Computed values

- MgPtAl3 (space group P21/m): r²SCAN closest Pt–Al contact distance 2.49 Å, closest Mg–Pt contact distance 2.78 Å
- amorphous Zn60Si20W20 oxide: r²SCAN+rVV10 (remark: a learned potential made the glass) minimum thermal conductivity at 300 K (Cahill-Pohl model) 0.81 W m⁻¹ K⁻¹, high-temperature minimum thermal conductivity (Cahill model) 0.87 W m⁻¹ K⁻¹, longitudinal acoustic velocity 4.21 km s⁻¹, S-wave velocity 2.22 km s⁻¹
- monoclinic ordered ZrS₀.₅SeTe₀.₅ (space group Cm, no. 8), -0.5% uniaxial strain along [010]: r²SCAN+D3(BJ)-ATM volume per atom 26.8 Å³/atom
- cubic LiMgIrIn (space group F4̄3m, no. 216), spin-orbit: if heavy: Ziman's formula (on r²SCAN's electron-phonon coupling, with PBEsol's spin-orbit correction) temperature coefficient of the phonon-limited resistivity at 300 K (r2SCAN, with any spin-orbit correction) 0.364 % per K
- tetragonal CsMg₄BiSb₂ (space group P4/mmm, no. 123): r²SCAN+rVV10 conduction-band effective mass parallel to the ab plane 0.33 m_0, electron effective mass m_e* along the c direction 0.48 m_0
- monoclinic Zr₄Al₂S (space group C2/m, no. 12): r²SCAN N_4d(E_F) of Zr in states/(eV·Zr atom) 0.93, N_3p(E_F) of Al in states/(eV·Al atom) 0.20, N_3p(E_F) of S in states/(eV·S atom) 0.047
- triclinic Pb₂V₃O₉ (space group P1, no. 1): HSE06 calculated lowest direct bandgap 3.02 eV, calculated E_g (with SOC) 3.00 eV
- triclinic VTe₄O₁₂ (space group P1, no. 1): r²SCAN calculated lowest direct bandgap 0.99 eV, calculated E_g (with SOC) 0.96 eV
- rhombohedral LiSr₂InBr₆ (space group R3, no. 146): r²SCAN+rVV10 EFG V_zz (Li) 0.006 ×10²¹ V/m², electric field gradient asymmetry η at the lithium nucleus 0.00, Li quadrupolar coupling constant C_Q (absolute value) 0.0060 MHz, highest ν_NQR(Li) 0.003 MHz, EFG V_zz (In) 1.62 ×10²¹ V/m², electric field gradient asymmetry η at the indium nucleus 0.00
- hexagonal ScZrGa (space group P6₃/mmc, no. 194): r²SCAN volume-normalised absorption cross-section of a small spherical particle in water over 400–700 nm 15 μm²/μm³, volume-normalised absorption cross-section of a small spherical particle in water over 700–1350 nm 5.3 μm²/μm³
- trigonal SrMn₂Bi₂ (space group P3̄m1, no. 164), on the lattice of CaMn2Bi2: r²SCAN lowest optical-branch frequency at the BZ center (negative for an imaginary mode) 50.47 cm⁻¹
- rhombohedral La₈GeP₃Te₄ (space group R3̄m, no. 166): r²SCAN+rVV10 spectral width of the indefinite-permittivity range 0.00 eV, ⟨ε_2^inter⟩ (800–2500 nm) 3.4
- rhombohedral MgTe₆O₁₃ (space group R3̄, no. 148), at 600 K: r²SCAN lattice thermal conductivity along the a axis within a single 100 nm grain 1.1 W m⁻¹ K⁻¹, intragranular κ_lat along the b axis (grain size 100 nm) 1.1 W m⁻¹ K⁻¹, grain-interior phonon thermal conductivity parallel to c at 100 nm grain size 0.91 W m⁻¹ K⁻¹
- orthorhombic ordered Ba₀.₅Ca₀.₅Al₂O₄ (space group Imm2, no. 44): r²SCAN elastic modulus c44 58.2 GPa, elastic modulus c55 55.3 GPa, elastic modulus c66 42.7 GPa
- α-Al2O3 (space group R-3c), Ge on Al's site next to Mg on Al's site: HSE06 E_b for Ge_{Al}• + Mg_{Al}× → (Ge_{Al}-Mg_{Al})• (> 0 is attractive) 0.10 eV, E_b for Ge_{Al}• + Mg_{Al}′ → (Ge_{Al}-Mg_{Al})× (> 0 is attractive) 0.60 eV, E_b for Ge_{Al}′ + Mg_{Al}′ → (Ge_{Al}-Mg_{Al})′′ (> 0 is attractive) -0.37 eV
- monoclinic NaAg₂SnCl₈ (space group P2/m, no. 10): r²SCAN+rVV10 spacing between the uppermost valence band and the next one of like spin 0.06 eV